Computed values

With PBEsol, we obtain for Hf4BN3 (#221) a unit cell volume of 94.58 Å³ and a number of atoms in the cell of 8.

Calculations on InSnTe2 (#123) with PET-OMat-S (machine-learned potential) yield a volume of the unit cell (Z = 1) of 128.5 Å³.

With SevenNet-0 (machine-learned potential), we obtain for rutile vanadium dioxide (#136) a conventional cell volume of 62.25 Å³ and a number of formula units Z of 2.

With PBEsol, we obtain for La4RuMn3 (Pmm2) a cell volume (Z = 1) of 182.7 Å³.

With rigid-ion Morse (force field), we obtain for α-zinc silicate a cell volume V (hexagonal axes, 126 atoms) of 1558 Å³.

Calculations on PbPdIrO6 (P-31c) with r2SCAN yield a cell volume of 242.6 Å³ and a number of atoms in the cell of 18.

With r2SCAN+D4, we obtain for AsSCl (P21/m) a cell volume (6 atoms) of 140.8 Å³.

With r2SCAN, we obtain for Mg2ZnBeS4 (#82) a conventional cell volume of 313.4 Å³ and a number of formula units Z of 2.

Calculations on SrFeO2 (#123) with PBEsol yield a volume of the conventional unit cell of 51.53 Å³ and a number of formula units Z of 1.

With PBE, we obtain for SrMg2 (#227) a cell volume V of 753.1 Å³ and a number of formula units Z of 8.

Calculations on CuSc2TeO6 (#136) with r2SCAN+rVV10 yield a cell volume V (20 atoms) of 247.0 Å³ and a volume per atom of 12.35 Å³.

Calculations on Rb2LaBiTe4 (#10) with PBEsol yield a cell volume (8 atoms) of 310.0 Å³.